crystal & space group & system & theory & remark & result & measured \\
\hline
PBr3 & Pnma & - & r2SCAN+rVV10 & - & mean Bader basin volume (P) 19.0 Å³; mean Bader basin volume (Br) 35.6 Å³ & - \\
double perovskite Sr2TmSbO6 & - & - & r2SCAN meta-GGA & 4f levels left out & energy above hull 0.0 meV/atom; density 6.78 g/cm³; formation energy with spin-orbit coupling -2.983 eV/atom & Sr2TmSbO6 (tetragonal): density 6.86 g/cm³ \\
hexagonal SrInSn & P-6m2 & - & r2SCAN meta-GGA & - & states at the Fermi level 0.39 per eV per atom & - \\
CuHfSnS4 & Imma & - & r2SCAN meta-GGA & - & interband ε2 (3 eV) 7.3; interband ε2 (5 eV) 8.3 & - \\
Sn3Ge3Se2Te4 & Cm & at 3 GPa & r2SCAN+rVV10 & - & lowest optical phonon at the zone centre (negative if imaginary) 46.69 cm⁻¹ & - \\
SrSnO3 & Imma & O vacancy, site 8g at 0.25 0.04 0.25 & r2SCAN with HSE06 band edges & further charges may be stable; The perfect crystal gains by a distortion that a defect or a carrier set off in another calculation, so it is probably unstable at 0 K, and these numbers are for the undistorted form & unpaired electrons (charge +2) 0.00; unpaired electrons (charge +1) 1; unpaired electrons (charge 0) 0.00 & - \\
monoclinic Mn2CrSe3S & Cm & - & r2SCAN meta-GGA & - & field gradient Vzz (Cr) 1.03 ×10²¹ V/m²; field gradient's asymmetry (Cr) 0.48; quadrupole coupling size (Cr) 3.75 MHz; highest NQR line (Cr) 1.95 MHz; field gradient Vzz (S) 3.51 ×10²¹ V/m²; field gradient's asymmetry (S) 0.50 & - \\
Fe2Pd8Au & - & slab model of the (001) surface, approximately 12 Å thick, indexed in the ordered unit cell, with Cu on the outermost Pd sites & DFT (PBEsol) & - & computed band gap 0.00 eV & - \\
tetragonal TlSrLaCuO5 & P4mm & - & r2SCAN meta-GGA & - & mean electron effective mass 1.40 m_e & - \\
Rb4VF6 & R-3c & - & r2SCAN+U & - & electron density of states mass 0.55 m_e; effective density of conduction states at 300 K 1e+19 per cm³; distance to the next conduction band of its spin 1.31 eV; hole density of states mass 41 m_e; effective density of valence states at 300 K 6.7e+21 per cm³; distance to the next valence band of its spin 0.00 eV & - \\
orthorhombic Ba2Ni2GeP & Cmc21 & (100) surface plane & RPBE & - & adsorption energy of H by RPBE -0.05 eV & - \\
tetragonal YCu4Zn2 & I4/mmm & - & PET-MAD-S 1.6 (machine-learned potential) & - & lowest optical phonon at the zone centre (negative if imaginary) 101.7 cm⁻¹ & - \\
tetragonal Ca2ScPt7Ge3 & I-4m2 & - & r2SCAN meta-GGA & - & permittivity at 633 nm (ε1) -1.3; permittivity at 633 nm (ε2) 24 & - \\
rhombohedral Ni6FeO7 & R-3 & - & r2SCAN+U & - & shear modulus 98 GPa; Young's modulus 254 GPa & - \\
monoclinic Ba2Co5P4 & C2/m & - & r2SCAN+DMFT at 600 K with a fixed double counting, paramagnetic & - & paramagnet's gap by DMFT 0.0 eV; mass enhancement by DMFT 1.31; electronic heat capacity coefficient γ by DMFT, per formula unit 17.3 mJ/(mol K²); instantaneous local moment by DMFT 1.36 μB; lasting local moment by DMFT 0.17 μB & - \\
melt-quenched amorphous C60H40 (at.%, density 2.391 g/cm³) & - & - & r2SCAN+rVV10 & a learned potential made the glass; the glass is under strong stress; this method failed its lab check; its conductivities tend to be low & Allen-Feldman thermal conductivity (600 K) 2.23 W/(m K) & - \\
Rh(111)/BaO-terminated BaTiO3(001) & - & - & r2SCAN+rVV10 with HSE06 band edges & - & electron barrier 2.33 eV & - \\
monoclinic Cd5(BO3)3Cl & Cm & - & r2SCAN meta-GGA & - & electron Frohlich coupling 2.50; electron polaron binding 103 meV; electron polaron mass 0.61 m_e; hole Frohlich coupling 9.88; mean longitudinal polar phonon 40 meV & - \\
rhombohedral La6CoRh2Au & R3 & - & r2SCAN meta-GGA & - & resistivity times mean free path along worst axis 34.5 ×10⁻¹⁶ Ω m² & - \\
rhombohedral uranyl fluoride & R-3m & - & r2SCAN shifted to the HSE06 gap with spin–orbit coupling & - & onset of direct absorption at 1 per μm 4.83 eV; computed onset above band gap 0.39 eV; onset of direct absorption at 10 per μm 6.83 eV; direct absorption at 589 nm 0.00 per μm; efficiency of an ideal solar cell 0.5 μm thick by direct absorption 0.0 % & - \\
Sc2Ag & Cmcm & - & r2SCAN meta-GGA & - & colour CIELAB (L*) 77; colour CIELAB (a*) 0.00; colour CIELAB (b*) 5; colour CIELAB (C*) 5 & - \\
cuprite cuprous oxide & - & Cl-for-O substitution & HSE06 hybrid DFT & the host may rearrange around Cl_O(-1) & net spin moment (charge -1) 0 μB & - \\
InGeS3 & C2/m & at 300 K & r2SCAN+rVV10 & - & median free path (heat carriers) 12 nm; median speed (heat carriers) 2.1 km/s; median lifetime (heat carriers) 5.0 ps & - \\
delafossite AgRhO2 & - & - & r2SCAN meta-GGA & - & strongest infrared line 555 cm-1; strongest infrared line's intensity 1281 km/mol; total infrared intensity 1646 km/mol; highest polar longitudinal frequency 642 cm-1 & - \\